Computed values

Within PBEsol+DMFT, L10 PtV is found to have an electronic heat capacity coefficient γ of 4.646 mJ/(mol K²).
Ga₅IrNi₄ in P4/mmm, no. 123 was studied in r²SCAN, where its energy above hull equals 53 meV/atom, its cohesive energy equals 4.36 eV/atom, its states at Fermi level equals 0.38 per eV per atom, its unenhanced Sommerfeld coefficient equals 9.0 mJ/(mol K²), its density equals 10.45 g/cm³ and its formation energy with spin-orbit coupling equals -0.364 eV/atom.
Within r²SCAN, GaCu₃Ba in Imma, no. 74 is found to have an energy above hull of 67 meV/atom, a cohesive energy of 3.45 eV/atom, a states at Fermi level of 0.38 per eV per atom, an unenhanced Sommerfeld coefficient of 4.50 mJ/(mol K²) and a density of 6.55 g/cm³.
NbTaO₂N₂ in C2/m, no. 12 was studied in r²SCAN, where its vibrational entropy (50 K) equals 7.2 J/(mol K), its vibrational entropy (100 K) equals 27.6 J/(mol K), its vibrational entropy (200 K) equals 73.8 J/(mol K), its vibrational entropy (298 K) equals 114.0 J/(mol K), its vibrational entropy (600 K) equals 201.6 J/(mol K) and its vibrational entropy (1000 K) equals 274.2 J/(mol K).
Within r²SCAN, ordered Cu₂Sn₀.₅Ge₀.₅ in Cmcm, no. 63 is found to have an energy above hull of 34 meV/atom, a cohesive energy of 3.75 eV/atom, a states at Fermi level of 0.33 per eV per atom, an unenhanced Sommerfeld coefficient of 2.31 mJ/(mol K²), a density of 8.57 g/cm³ and a formation energy with spin-orbit coupling of 0.035 eV/atom.
Within r²SCAN, tetragonal niobium oxide phosphate (NbO(PO4)) is found to have an isochoric heat capacity (50 K) of 14.0 J/(mol K), an isochoric heat capacity (100 K) of 44.1 J/(mol K), an isochoric heat capacity (200 K) of 87.5 J/(mol K), an isochoric heat capacity (298 K) of 114.1 J/(mol K), an isochoric heat capacity (600 K) of 151.2 J/(mol K) and an isochoric heat capacity (1000 K) of 164.5 J/(mol K).
Within r²SCAN+rVV10, amorphous In68Al20Si6Sn6 oxide (remark: a learned potential made the glass) is found to have a vibrational entropy at 300 K of 2.39 k_B per atom and a zero-point energy of 69.5 meV/atom.
A (010)-oriented surface of Al₇Co₂Fe₂ in C2/m, no. 12 (11.1 Å film) was studied in PBEsol+DMFT, where its electronic heat capacity coefficient γ equals 52.55 mJ/(mol K²).
Within r²SCAN, BiSn₃In₁₂ in P4/mmm, no. 123 is found to have a cohesive energy of 2.50 eV/atom, a states at Fermi level of 0.45 per eV per atom, an unenhanced Sommerfeld coefficient of 17.0 mJ/(mol K²), a density of 7.42 g/cm³ and a formation energy with spin-orbit coupling of 0.057 eV/atom.
Within r²SCAN, Ir₃CeB₂ in P6/mmm, no. 191 is found to have an energy above hull of 5 meV/atom, a cohesive energy of 7.04 eV/atom, a states at Fermi level of 0.36 per eV per atom, an unenhanced Sommerfeld coefficient of 5.10 mJ/(mol K²), a density of 15.04 g/cm³ and a formation energy with spin-orbit coupling of -0.732 eV/atom. In the lab, Ir3CeB2 (phase not stated) shows a Sommerfeld coefficient of 43.98 mJ/(mol K²) (low-temperature specific heat).
Within r²SCAN, Al₃Cu₁₃ in Amm2, no. 38 is found to have an energy above hull of 29 meV/atom, a cohesive energy of 3.96 eV/atom, a states at Fermi level of 0.30 per eV per atom, an unenhanced Sommerfeld coefficient of 11.4 mJ/(mol K²) and a density of 7.87 g/cm³.
Within r²SCAN+rVV10, V₂CAs₂ in R3̄m, no. 166 is found to have an energy above hull of 107 meV/atom, a cohesive energy of 5.17 eV/atom, a states at Fermi level of 0.67 per eV per atom, an unenhanced Sommerfeld coefficient of 7.90 mJ/(mol K²) and a density of 5.92 g/cm³.